First-principles data

r2SCAN shifted to the HSE06 gap gives Na₂TlPuO₆ (P2₁/c) a refractive index at 589 nm (nearly perpendicular to the bc plane) of 2.29, a refractive index at 589 nm (at 5° from c) of 2.34 and a refractive index at 589 nm (along b) of 2.39.
r2SCAN shifted to the HSE06 gap gives K2TiSi3O9 (R3) a refractive index at 589 nm (across c) of 1.68 and a refractive index at 589 nm (along c) of 1.65.
r2SCAN+U shifted to the HSE06 gap predicts that TlCoCl₃ (Pbca) has a refractive index at 589 nm (along a) of 2.00, a refractive index at 589 nm (along b) of 1.99 and a refractive index at 589 nm (along c) of 1.98.
r2SCAN+U shifted to the HSE06 gap predicts that CsNiFeF₆ (Imma) has a refractive index at 589 nm (along a) of 1.57, a refractive index at 589 nm (along b) of 1.54 and a refractive index at 589 nm (along c) of 1.57.
r2SCAN shifted to the HSE06 gap predicts that LaPO₄ (Pnma) has a refractive index at 589 nm (along a) of 1.71, a refractive index at 589 nm (along b) of 1.69 and a refractive index at 589 nm (along c) of 1.70. Measurements on LaPO4 (monazite, P21/c) find a refractive index of 1.787 (at 589 nm, middle principal value).
r2SCAN+U shifted to the HSE06 gap predicts that NaZnMoF6 (P-31c) has a refractive index at 589 nm (across c) of 1.55 and a refractive index at 589 nm (along c) of 1.51.
r2SCAN+rVV10 shifted to the HSE06 gap gives C₇H₅Br₂NO (P2₁2₁2₁) a refractive index at 589 nm (along a) of 1.72, a refractive index at 589 nm (along b) of 1.90 and a refractive index at 589 nm (along c) of 1.93.
r2SCAN shifted to the HSE06 gap+SOC predicts that RbIF₂ (R-3m) has a refractive index at 589 nm (across c) of 1.52 and a refractive index at 589 nm (along c) of 1.76.
r2SCAN+rVV10 shifted to the HSE06 gap gives Zn2MnTe3 (Cc) a refractive index at 589 nm (at 12° from a) of 2.92, a refractive index at 589 nm (at 12° from b) of 2.93 and a refractive index at 589 nm (perpendicular to the ab plane) of 2.94.
r2SCAN+rVV10 shifted to the HSE06 gap predicts that KNaCdSnS₄ (I-4) has a refractive index at 589 nm (across c) of 2.28 and a refractive index at 589 nm (along c) of 2.16.
r2SCAN shifted to the HSE06 gap predicts that Cs₄NaAg₃F₁₂ (I4/mmm) has a refractive index at 589 nm (across c) of 2.74 and a refractive index at 589 nm (along c) of 4.99.
r2SCAN shifted to the HSE06 gap predicts that CsRbGeF₆ (P312) has a refractive index at 589 nm (across c) of 1.38 and a refractive index at 589 nm (along c) of 1.37.